Simulation summary

r²SCAN+rVV10 run on AlHSe in Pnnm, no. 58 finished: field gradient Vzz (Al) = -4.62 ×10²¹ V/m², field gradient's asymmetry (Al) = 0.02, quadrupole coupling size (Al) = 16.4 MHz, highest NQR line (Al) = 4.92 MHz, field gradient Vzz (H) = 1.04 ×10²¹ V/m², field gradient's asymmetry (H) = 0.04
r²SCAN+rVV10 run on BiSb (bismuth antimonide) in Pmma, no. 51 finished: electrons per atom (filled shells, Sb 5p) = 3.2, band centre from the Fermi level (filled shells, Sb 5p) = -2.98 eV